Formula; Symmetry; lab value; Theory; S_vib at 50 K [J/(mol K)]; S_vib at 100 K [J/(mol K)]; S_vib at 200 K [J/(mol K)]; S_vib at 298 K [J/(mol K)]; S_vib at 600 K [J/(mol K)]; S_vib at 1000 K [J/(mol K)]
Al17 Mg2; R-3m; -; DFT-r2SCAN; 49; 167; 393; 559; 872; 1112
Ba1 Gd2 O5 Pt1; P4/mbm; -; DFT-r2SCAN; 23.4; 77.4; 171.0; 242.1; 384.3; 495.0
K2 S2; P-62m; -; r²SCAN+rVV10; 18.0; 55.2; 110.8; 147.2; 214.4; 265.2
Mg1 Nb2 O6; P21/c; -; DFT-r2SCAN; 7.2; 30.6; 93.6; 151.2; 283.5; 391.5
SrLaNiO4; Cmcm; -; r²SCAN+U; 9.8; 42.0; 111.3; 165.9; 277.9; 364.7
Fe2TiO5; C2/c; Fe2TiO5 (pseudobrookite, Cmcm): standard entropy = 156.48 J/(mol K) (298 K); r²SCAN+U; 4.8; 26.4; 84.0; 138.4; 257.6; 354.4
Co1 Ru3; P-6m2; -; DFT-r2SCAN; 4.8; 28.8; 78.4; 114.0; 180.8; 231.2
B6 P1; R-3m; -; DFT-r2SCAN; 0.0; 2.8; 18.9; 43.4; 121.1; 198.1
La5Ta2O12; C2/m; -; DFT-r2SCAN; 34; 120; 294; 439; 735; 969
SrIrTeO6; P-31c; -; DFT-r2SCAN; 15.3; 49.5; 119.7; 180.0; 313.2; 422.1
Cu1 H1 O5 Se1 Tl1; P21/m; -; r²SCAN+rVV10; 37.8; 85.5; 162.0; 221.4; 347.4; 451.8
Au1 F16 H4 Sb2; P-1; -; r²SCAN+rVV10; 76; 191; 386; 538; 860; 1122
Cu2 Mn3 O8; C2/m; -; r²SCAN+U; 8; 36; 120; 202; 390; 547
B6 Ho1 O18 Sc1 Sr6; R-3; -; DFT-r2SCAN; 45; 170; 416; 614; 1046; 1418
Ag2 Be1 Se4 Si1; I-4; -; DFT-r2SCAN; 52.0; 118.4; 217.6; 286.4; 418.4; 518.4
Bi1 K3 O4; P-1; -; DFT-r2SCAN; 27.2; 82.4; 173.6; 239.2; 368.0; 467.2